With r²SCAN, we obtain for PbGe2Te3 in Cm an energy of formation of -0.17 eV per atom. Calculations on chalcopyrite CdSiAs2 with r²SCAN yield a density of 5.04 g/cm³, an energy above competing phases of -48 meV/atom and a cohesive energy of 3.07 eV/atom. Measurements on it find a density of 5.12 g/cm³ (chalcopyrite, from lattice constants). With revTPSS, we obtain for TiOCl in Pmmn (remark: it relaxed far from the starting structure; from a calculation that gave no moduli) an elastic constant C11 of 109 GPa, an elastic constant C12 of -9.7 GPa, an elastic constant C13 of 0.4 GPa, an elastic constant C33 of 1.0 GPa, an elastic constant C44 of -0.1 GPa and an elastic constant C66 of 34.6 GPa. Calculations on Ba2Cu3InGe4 in P-4m2 with r²SCAN yield a bulk modulus of 66 GPa. Calculations on Nb2MoSe4Te2 in P-6m2 with r2SCAN+rVV10 yield a density of states within about 0.2 eV of the Fermi level of 0.770 states/eV per atom. Calculations on PdSn3P4 in Pc, No. 7 with vdW-DF2 (remark: doubtful: it includes the strain energy of another functional's geometry) yield an energy relative to the I-42m order of 23.68 meV/atom. With r²SCAN, we obtain for TiNi6In in P4/mmm, No. 123 (remark: metallic, and in good metals electrons carry most of the heat) an electronic thermal conductivity by Wiedemann Franz at 300 K of 41 W/(m K), a bulk over shear modulus of 2.25, a longitudinal sound speed of 5.86 km/s, a transverse sound speed of 3.10 km/s, a mean sound speed of 3.46 km/s, a Debye temperature of 451 K and a minimum lattice thermal conductivity of 1.3 W/(m K). With HSE06 with spin–orbit coupling, we obtain for WMoS4 in Amm2 a undoped Seebeck coefficient (a, 900 K) of -127 μV/K, a undoped Seebeck coefficient (b, 900 K) of 354 μV/K and a undoped Seebeck coefficient (c, 900 K) of -263 μV/K. Calculations on C12H12DyNaO12 in C222_1, No. 20 with r2SCAN+rVV10 yield an electron mass (along c) of 1.9 m_e and an electron mass (along a) of 3.1 m_e. Calculations on a neutral Zn-on-Si antisite in Sc3CuZn3Si2 in P31m (27-atom cell, from the pure elements) with HSE (remark: doubtful: it includes the strain energy of another functional's geometry) yield a defect formation energy of 1.21 eV. With r²SCAN, we obtain for LaFeC in C2/m, No. 12 a largest spin moment within a sphere of 1.66 μB. Calculations on Ba3Bi2ThO9 in P-3m1, No. 164 with r²SCAN yield a states at Fermi level with spin-orbit coupling of 0.03 per eV per atom. With r²SCAN, we obtain for Fe3Co2Ga3 in Cmmm, No. 65 an energy of formation of -0.08 eV per atom. Calculations on P42/nmc HgI2(001) on Pbca HfO2(001) with r2SCAN+rVV10 with HSE06 band edges yield a valence offset (film less substrate) of 2.18 eV and a conduction offset (film less substrate) of -2.06 eV. With vdW-DF, we obtain for 3R-LaCuO2 (+3% (11-20) biaxial strain) a calculated band gap of 2.58 eV. Calculations on the (010) face of Ni3Mo2O8(SeO3) in P-1, No. 2 (half a layer of O termination above Se) with r2SCAN+U yield a tensile surface stress averaged over directions of 1.3 N/m. Calculations on TiW3 in Immm with r²SCAN yield a lowest optical phonon at the zone centre (negative if imaginary) of 146.3 cm⁻¹. Calculations on a (001)-oriented Pr5B2C5 surface in P4/ncc, No. 130 (Pr4C termination above 4 C) with r²SCAN yield a work function of 2.72 eV. Calculations on CaSn(PO4)2 in C2/c, No. 15 with r²SCAN yield an energy above hull of 1 meV/atom, a cohesive energy of 5.46 eV/atom, a density of 3.85 g/cm³ and a formation energy with spin-orbit coupling of -2.550 eV/atom. Calculations on C26H36B10O8 in P-1, No. 2 with r2SCAN+rVV10 yield a distance to the next valence band of 0.18 eV. With r2SCAN+U, we obtain for NiPtIrO6 in P-31c, No. 163 a nearest neighbours (Ir–O) of 1.94 Å, a nearest neighbours (Pt–O) of 1.99 Å and a nearest neighbours (Ni–O) of 2.09 Å. With LDA, we obtain for La2NiVO6 in R-3, No. 148 (external pressure of 4.5 GPa) a net moment of 0.10 μB per atom. Calculations on HgNp(SO4)2 in P-3m1, No. 164 with r2SCAN+rVV10 shifted to the HSE06 gap yield a refractive index at long wavelengths of 1.91, an electronic permittivity of 3.63, a refractive index at 589 nm of 2.13, a birefringence at long wavelengths of 0.236, a birefringence at 589 nm of 0.922 and an onset of direct absorption at 1 per μm of 1.62 eV. With r²SCAN, we obtain for SmCuSi in P63/mmc an absorption of a small sphere in water (400 to 700 nm) of 21 μm²/μm³ and an absorption of a small sphere in water (700 to 1350 nm) of 5.5 μm²/μm³. With GW (G₀W₀@r2SCAN), we obtain for AgMgInSe3 in Cm a calculated band gap of 1.27 eV. With r²SCAN, we obtain for Sc in Fm-3m (no spin) an energy of formation of 0.10 eV per atom. Calculations on Ni2CuSn4 in R-3m with r²SCAN yield a volume of 18.6 Å³ per atom. With r²SCAN, we obtain for Sr2Ir3Sb4 in Fmmm an energy of formation of -0.55 eV per atom. Calculations on free carriers (electrons) in full-Heusler Ru2TiSi with r2SCAN with spin–orbit coupling (remark: The undoped crystal's own electrons and holes change the coefficient by 10 μV/K or more up to 10¹⁹ per cm³ at 300 K, up to 10²⁰ at 600 K and up to 10²⁰ at 900 K, and the second set's often at heavier doping and lower temperature too. Those values, of which some even have their sign reversed, hang on the gap, and on giving electrons and holes the same relaxation time. HSE06 gives these bands a gap of 0.71 eV) yield a Seebeck coefficient at 900 K (doping 1e+18 per cm³) of 38 μV/K, a Seebeck coefficient at 900 K (doping 1e+19 per cm³) of 17 μV/K, a Seebeck coefficient at 900 K (doping 1e+20 per cm³) of -134 μV/K and a Seebeck coefficient at 900 K (doping 1e+21 per cm³) of -106 μV/K. With r²SCAN, we obtain for NpB4 in P4/mbm, No. 127 a sizes of spin moments (with spin-orbit coupling, Np) of 3.09 μB. Calculations on Ca5NbN5 in Pbcm with r2SCAN with spin–orbit coupling yield a valence spin splitting of 0.00 meV, a valence spin splitting coefficient α of 0.00 eV Å, a conduction spin splitting of 0.00 meV and a conduction spin splitting coefficient α of 0.00 eV Å. With r²SCAN, we obtain for CuGaO2 in C2/m, No. 12 a shear modulus (Hill average) of 65.92 GPa, a Young's modulus (Hill average) of 175.6 GPa, a Poisson's ratio (Hill average) of 0.332, a longitudinal speed of sound in a polycrystal of 6.478 km/s, a transverse speed of sound in a polycrystal of 3.247 km/s and an elastic Debye temperature of 487.9 K.